Simulation summary

When the Na3Fe5O9 (0 1 0) surface [C2/c] is calculated with r2SCAN, the VBM depth below vacuum is 4.84 eV.
When the ordered MgTe0.25Se0.5S0.25 (1 0 2) surface [I-42m] is calculated with r2SCAN, the VBM depth below vacuum is 6.15 eV.
We ran r2SCAN+U on the (001) surface of γ-MnO2 [C2/m] (ending in O over Mn, from the bulk band edges) and found that its VBM depth below vacuum is 7.78 eV.
When the (010) surface of CuAl2Se3I [Cm] (9.7 Å film) is calculated with r2SCAN, the VBM depth below vacuum is 5.18 eV.
When the Sr2Ga2O5 (0 0 1) surface [P21/c] is calculated with r2SCAN, the VBM depth below vacuum is 4.81 eV.
When the monazite-type cerous phosphate (0 0 1) surface (terminated by O over 2 O, from the bulk band edges) is calculated with r2SCAN+U, the VBM depth below vacuum is 5.43 eV.
When the RbInP (0 1 0) surface [C2/m] (t_film = 6.2 Å) is calculated with r2SCAN+rVV10+SOC, the VBM depth below vacuum is 2.94 eV.
When the (0 0 1) facet of Zn2MoO4(SeO3) [P21] (terminated by ZnO over O, from the bulk band edges) is calculated with HSE06, the VBM depth below vacuum is 8.70 eV.